r2SCAN+D4 run on CdCN2 (cadmium cyanamide) (space group No. 194) finished: E_form = 0.0 eV atom⁻¹
r2SCAN+rVV10 with HSE06 band edges run on Ir(001) on Al2O3(100) (β-gallia structure) finished: Φ_Bn = 3.24 eV
r²SCAN run on CuCdAlTe3 (space group Cm) finished: bulk modulus = 49 GPa
r²SCAN run on In8GaSn5 (space group I-4) finished: main component V_zz of the EFG tensor at Ga = -0.59 ×10²¹ V/m², EFG asymmetry parameter η at the Ga site = 0.00, size of the Ga NMR quadrupolar coupling C_Q = 2.43 MHz, highest ν_NQR(Ga) = 1.21 MHz
r2SCAN+U shifted to the HSE06 gap run on perovskite GdVO3 finished: calculated offset of the absorption onset above the band gap = 0.03 eV, lowest photon energy with direct absorption coefficient α_dir ≥ 10 μm⁻¹ = 3.03 eV, direct-transition absorption coefficient α(589 nm) = 0.00 per μm, limiting efficiency of a 0.5-micrometre-thick solar cell based on the direct absorption spectrum = 14.1 %
r2SCAN+U run on K2NiRh2O6 (space group No. 12) finished: main component V_zz of the EFG tensor at K = -4.69 ×10²¹ V/m², EFG asymmetry parameter η at the K site = 0.06, size of the K NMR quadrupolar coupling C_Q = 6.84 MHz, highest ν_NQR(K) = 3.42 MHz, main component V_zz of the EFG tensor at Ni = -2.11 ×10²¹ V/m², EFG asymmetry parameter η at the Ni site = 0.09
HSE06 run on C17H13ClN4O (space group No. 2) finished: calculated E_g = 2.7 eV
r²SCAN run on Zr4MnBi2 (space group No. 140) finished: Zr 4d PDOS at E_F (states/eV/Zr atom) = 0.58, Mn 3d PDOS at E_F (states/eV/Mn atom) = 0.27, Bi 6s PDOS at E_F (states/eV/Bi atom) = 0.005, Bi 6p PDOS at E_F (states/eV/Bi atom) = 0.070
r2SCAN and r2SCAN+rVV10 run on Hg2TeBr3 (space group No. 14) finished: high-frequency relative permittivity = 6.01, ε_0 − ε_∞ = 10.9, refractive index (RI) = 2.45, optical anisotropy Δn = 0.371, sub-bandgap reflectance = 0.177, electronic polarizability volume = 27.5 Å³ per formula unit
r2SCAN+rVV10 run on CrVSe4 (space group No. 10) finished: size of the V NMR quadrupolar coupling C_Q = 3.14 MHz, highest ν_NQR(V) = 0.639 MHz
r2SCAN+SOC run on TlAgSe (space group No. 62), holes (remark: The undoped crystal's own electrons and holes change the coefficient by 10 μV/K or more up to 10¹⁸ per cm³ at 600 K and up to 10¹⁹ at 900 K, and the second set's often at heavier doping and lower temperature too. Those values, of which some even have their sign reversed, hang on the gap, and on giving electrons and holes the same relaxation time. r2SCAN usually makes a gap too narrow. HSE06 gives these bands a gap of 0.99 eV) finished: largest ratio of power factor to scattering time at 300 K with a thermopower of at least 100 μV/K in magnitude = 16 ×10¹⁰ W/(m K² s)
r²SCAN run on Y2Mg3Cu2 (space group No. 12) finished: stiffness matrix element C44 = 46.1 GPa, stiffness matrix element C55 = 27.2 GPa, stiffness matrix element C66 = 27.6 GPa, stiffness matrix element C15 = 6.2 GPa, stiffness matrix element C25 = 0.0 GPa, stiffness matrix element C35 = -0.1 GPa
r²SCAN run on Al2SiSe (space group No. 122) finished: a-axis lattice thermal conductivity at 300 K (r2SCAN, phonon BTE) = 18.49 W/(m K), component of the lattice thermal conductivity tensor along b at 300 K (DFT-r2SCAN, BTE) = 18.49 W/(m K), κ_ph ∥ c (300 K, BTE, r2SCAN) = 17.45 W/(m K), mean free path above which phonons carry half of the heat at 300 K (Boltzmann transport, r²SCAN) = 118.4 nm, isotopically pure average lattice thermal conductivity at 300 K (r2SCAN, BTE) = 19.00 W/(m K), Γ_4ph/Γ_total of heat-carrying phonons at 300 K (r2SCAN, BTE) = 7.5 %
HSE06+D3 run on HgSiSb2 (space group No. 122) finished: cell volume per atom = 29 Å3/atom
r²SCAN run on Ta2Al (space group No. 141) (remark: metallic, and in good metals electrons carry most of the heat) finished: ratio of bulk to shear moduli (K/G) = 2.83, longitudinal sound velocity v_L = 4.58 km/s, transverse sound velocity = 2.25 km/s, Debye velocity = 2.52 km/s, Debye temp. = 291 K, lower limit of lattice thermal conductivity = 0.76 W/(m K)
r²SCAN run on CoSe2 (cobalt diselenide) (space group No. 12), under 6 GPa finished: lattice constant a = 17.61 Å, b-axis lattice constant = 3.490 Å, unit-cell parameter c = 4.758 Å, calculated density = 7.388 g cm⁻³, mean nearest-neighbour distance = 2.315 Å, distance from selenium to the closest atom in its first coordination shell = 2.295 Å [lab value: CoSe2 (trogtalite, Pa-3) at ambient pressure: density = 7.12 g/cm³ (calculated from X-ray cell)]